DFT results

formula, symmetry, functional, mean atomic spin moment of manganese including its induced spin density [μB]
C₆H₁₂MnO₁₄P₂, P1̄, r2SCAN+U+rVV10, 5